DFT results

* hexagonal BaBe3O4 (P6_322, no. 182): r2SCAN meta-GGA unit cell volume (16 atoms) 172.6 Å³
* hexagonal vanadium disilicide: r2SCAN+rVV10 unit cell volume 112.0 Å³, number of atoms in the cell 9
* rhombohedral Be2Zn3S5 (R3m, no. 160): PET-MAD-S 1.6+D3(BJ) (machine-learned potential) cell volume V (hexagonal axes, 30 atoms) 517.1 Å³, volume per atom 17.24 Å³
* triclinic Sn4SiCGe4 (P1, no. 1): r2SCAN meta-GGA volume of the conventional unit cell 239.1 Å³, number of formula units Z 1, volume per atom 23.91 Å³
* orthorhombic NiCrO(PO4) (Pnma, no. 62): r2SCAN meta-GGA cell volume V 336.0 Å³, number of formula units Z 4
* Y3PdZn2 (P4/mmm): PET-OMat-S (machine-learned potential) unit cell volume (Z = 1) 134.6 Å³, volume per atom 22.44 Å³
* rhombohedral Mn2CrTaO6 (R3, no. 146): r2SCAN meta-GGA unit cell volume (hexagonal axes, 30 atoms) 325.2 Å³
* Y2NiFeO6 (P21/c): r2SCAN+U cell volume V 219.8 Å³, number of formula units Z 2
* monoclinic Sn3Se4 (C2/m, no. 12): r2SCAN+rVV10 unit cell volume (14 atoms) 377.9 Å³
* AlIn3SbTe3 (Immm): DFT (PBEsol) volume of the conventional unit cell (16 atoms) 441.3 Å³, volume per atom 27.58 Å³
* tetragonal Ti3Mo2 (I4/mmm, no. 139): DFT-LDA conventional cell volume 152.1 Å³, number of formula units Z 2
* tetragonal Sr2LaNbO6 (P4/mmm, no. 123): LAK unit cell volume (Z = 1) 166.5 Å³